{"formula": "rutile MgF2", "sg": "P42/mnm", "case": "interstitial Mg", "xc": "r2SCAN with HSE06 band edges", "remark": "further charges may be stable", "zero-phonon line for hole capture in charge state 0 [eV]": 7.98, "mean phonon energy of the q → q + 1 hole-capture transition with q = 0 [meV]": 51}
{"formula": "Ge₂ON₂", "sg": "Cmc2₁", "case": "germanium-site nickel (NiGe)", "xc": "r2SCAN with HSE06 band edges", "zero-phonon line energy E_ZPL for capture of an electron by the defect with charge 0 [eV]": 2.78, "Franck-Condon shift dFC for capture of an electron by a center of charge 0 [eV]": 0.53, "avg. phonon energy (e⁻ capture at q = 0) [meV]": 76, "lower bound to the Huang-Rhys S factor for electron capture at a centre in charge state 0": 7.0, "classical electron capture barrier for charge state 0 [eV]": 2.39, "emission maximum assuming radiative electron capture by a center of charge 0 [eV]": 2.25}